Calculations on MgGeO3 (Cm) with DFT (r2SCAN) yield a unit cell volume (Z = 4) of 214.6 Å³ and a volume per atom of 10.73 Å³.

With DFT (r2SCAN), we obtain for MgSc4 (I4/mmm) a cell volume (10 atoms) of 246.7 Å³ and a volume per atom of 24.67 Å³.

Calculations on GeNiTa (P-62m) with DFT (r2SCAN) yield a unit cell volume of 126.7 Å³ and a number of formula units Z of 3.

With DFT-PBEsol, we obtain for PbS2Sn (C2/m) a cell volume V of 394.1 Å³ and a number of formula units Z of 4.

Calculations on O2Si (Fd-3m) with DFT-PBEsol yield a unit cell volume of 411.3 Å³ and a number of atoms in the cell of 24.

With r²SCAN+rVV10, we obtain for K2PdSr2 (P-3m1) a conventional cell volume (10 atoms) of 510.4 Å³.

With DFT-PBE, we obtain for KPSr (P4/nmm) a cell volume of 218.3 Å³ and a number of atoms in the cell of 6.

With DFT-PBEsol, we obtain for Ba2CdS3 (Immm) a unit cell volume (12 atoms) of 330.2 Å³ and a volume per atom of 27.52 Å³.

Calculations on CrAl3 (I4/mmm) with DFT (r2SCAN) (remark: not the ground state) yield a unit cell volume of 116.3 Å³ and a number of formula units Z of 2.

With DFT (r2SCAN), we obtain for KLaMo2O6 (Fm-3m) a unit-cell volume of 501.2 Å³ and a number of formula units Z of 4.

Calculations on Bi3In4S4Sb (P1) with rVV10 yield a unit cell volume of 366.5 Å³, a number of formula units Z of 1 and a volume per atom of 30.55 Å³.

Calculations on Cs2N2SZn3 (P2_1/m) with DFT (r2SCAN) yield a unit-cell volume (16 atoms) of 425.8 Å³.

Calculations on CdCsLiO2 (P3m1) with DFT-PBEsol yield a unit-cell volume (5 atoms) of 82.51 Å³.

Calculations on AlTc3 (Fm-3m) with DFT (r2SCAN) yield a unit cell volume (16 atoms) of 225.9 Å³.

With DFT-PBEsol, we obtain for CHfNW (P3m1) a volume of the unit cell of 44.27 Å³, a number of atoms in the cell of 4 and a volume per atom of 11.07 Å³.

Calculations on Al2Ga2GeO8 (C2/m) with DFT-PBEsol yield a unit cell volume (26 atoms) of 274.4 Å³.

With DFT-PBE, we obtain for Pb6S3Se2Te (P4/mmm) a unit cell volume (Z = 1) of 354.5 Å³.

Calculations on CaO6Pb2Zr (P4mm) with SCAN yield a unit-cell volume (10 atoms) of 148.7 Å³.

With PET-MAD-S 1.6 (machine-learned potential), we obtain for MoSi6VW (Fmm2) a cell volume (Z = 4) of 468.1 Å³ and a volume per atom of 13.00 Å³.

With GFN1-xTB (tight binding), we obtain for C2Ge3 (Cm) a cell volume (20 atoms) of 297.0 Å³.

Calculations on Ca2Ga2GeO7 (P21) with r²SCAN+rVV10 yield a cell volume (Z = 2) of 318.7 Å³.

With DFT (r2SCAN), we obtain for C6VZr5 (C2/m) a unit-cell volume (Z = 2) of 297.3 Å³.

With DFT-PBEsol, we obtain for La4AgPdSn8 (Cm) a conventional cell volume (Z = 2) of 745.6 Å³.

Calculations on AgAu3 (Pmm2) with DFT-PBEsol yield a unit-cell volume of 67.67 Å³ and a number of formula units Z of 1.

With DFT (r2SCAN), we obtain for fluorite-type PtGa2 (Fm-3m) a unit-cell volume (12 atoms) of 208.7 Å³.

With r²SCAN-L, we obtain for AuInZr (P6_3mc) a unit-cell volume (Z = 2) of 127.9 Å³.

Calculations on Ba3In4La (P4/mmm) with DFT-PBEsol yield a unit-cell volume (8 atoms) of 277.0 Å³.

Calculations on HfTaRe2 (Fm-3m) with DFT (r2SCAN) yield a volume of the conventional unit cell of 266.9 Å³ and a number of formula units Z of 4.

With DFT (LDA), we obtain for Cs2Ba2AsSb (P4mm) a unit cell volume of 267.3 Å³ and a number of atoms in the cell of 6.

With DFT (r2SCAN), we obtain for Hf2O5P2Th2 (I4/mmm) a unit-cell volume (Z = 2) of 387.9 Å³.

Calculations on Co3Ru (P63/mmc) with DFT (r2SCAN) yield a cell volume of 93.04 Å³ and a number of formula units Z of 2.

With PET-OMat-S (machine-learned potential), we obtain for W3Si4 (I4/mmm) a conventional cell volume of 196.1 Å³, a number of atoms in the cell of 14 and a volume per atom of 14.01 Å³.